Calculated properties

Cs<sub>2</sub>AgPu<sub>3</sub>O<sub>12</sub> in R-3m by r2SCAN → calculated least direct gap 0.86 eV, calculated band gap with spin-orbit coupling 0.65 eV
K3NaCo2Cl8 in P-3m1 by HSE06 → calculated least direct gap 4.61 eV
CsPdCl<sub>3</sub> in Ibam by HSE06 → calculated least direct gap 3.07 eV, calculated band gap with spin-orbit coupling 3.04 eV
Bi<sub>3</sub>TiNbO<sub>9</sub> in I4mm by HSE06 → calculated least direct gap 3.72 eV, calculated band gap with spin-orbit coupling 2.71 eV, calculated least direct gap with spin-orbit coupling 3.39 eV [observed: Bi3TiNbO9 (Cmc21): band gap 3.1 eV (undoped), band gap 3.1 eV]
Fr<sub>4</sub>KF<sub>5</sub> in I4/m by r2SCAN → calculated least direct gap 5.42 eV, calculated band gap with spin-orbit coupling 5.17 eV, calculated least direct gap with spin-orbit coupling 5.26 eV
C14H13CuN5O2 in P-1 by HSE06 → calculated least direct gap 2.78 eV
CeAg2Br8 in C2/m by HSE06 → calculated least direct gap 2.04 eV, calculated band gap with spin-orbit coupling 1.87 eV
Ce<sub>2</sub>U<sub>3</sub>O<sub>10</sub> in P-1 by HSE06 → calculated least direct gap 0.28 eV
MgInSb in Pnma by r2SCAN+rVV10 → calculated least direct gap 0.63 eV, calculated band gap with spin-orbit coupling 0.26 eV
CaCuF<sub>5</sub> in C2/c by HSE06 → calculated least direct gap 3.58 eV
KTa<sub>2</sub>Co<sub>2</sub>BiSb<sub>2</sub> in P3m1 by HSE06 → calculated least direct gap 0.97 eV
Mo<sub>2</sub>S<sub>7</sub> in P3 by HSE06 → calculated least direct gap 2.04 eV, calculated band gap with spin-orbit coupling 1.51 eV
Na<sub>2</sub>Ni(CN)<sub>4</sub>·3H<sub>2</sub>O in P-1 by HSE06 → calculated least direct gap 3.97 eV, calculated band gap with spin-orbit coupling 3.96 eV
C<sub>10</sub>H<sub>10</sub>Br<sub>4</sub>I<sub>2</sub>N<sub>2</sub>O<sub>2</sub>U in P-1 by HSE06 → calculated least direct gap 3.52 eV, calculated band gap with spin-orbit coupling 3.06 eV, calculated least direct gap with spin-orbit coupling 3.06 eV
antifluorite Rb2Se in Fm-3m by HSE06 → calculated least direct gap 3.06 eV, calculated band gap with spin-orbit coupling 2.64 eV
Li<sub>4</sub>Pt<sub>3</sub>O<sub>8</sub> in R-3m by HSE06 → calculated least direct gap 3.16 eV, calculated band gap with spin-orbit coupling 3.21 eV, calculated least direct gap with spin-orbit coupling 3.22 eV
K<sub>3</sub>Sm<sub>2</sub>AcTe<sub>6</sub> in C2/m by HSE06 (remark: 4f levels left out) → calculated least direct gap 2.57 eV, calculated band gap with spin-orbit coupling 1.81 eV, calculated least direct gap with spin-orbit coupling 2.43 eV
SrCa<sub>3</sub>IrO<sub>6</sub> in C2 by HSE06 → calculated least direct gap 1.58 eV
TlICl in I4/mmm by r2SCAN+rVV10 → calculated least direct gap 1.91 eV, calculated band gap with spin-orbit coupling 1.56 eV
Ni<sub>2</sub>MnS<sub>3</sub> in R3m by r2SCAN → calculated least direct gap 1.17 eV
Bi<sub>2</sub>Ni<sub>2</sub>S<sub>5</sub> in C2/m by r2SCAN+rVV10 → calculated least direct gap 0.83 eV
NaLaSiO4 in Pnma by r2SCAN → calculated least direct gap 5.05 eV
HgThV<sub>2</sub>O<sub>8</sub> in I-4m2 by HSE06 → calculated least direct gap 4.12 eV
Rb<sub>5</sub>Hf<sub>2</sub>F<sub>13</sub> in C2/m by HSE06 → calculated least direct gap 8.42 eV, calculated band gap with spin-orbit coupling 8.38 eV, calculated least direct gap with spin-orbit coupling 8.42 eV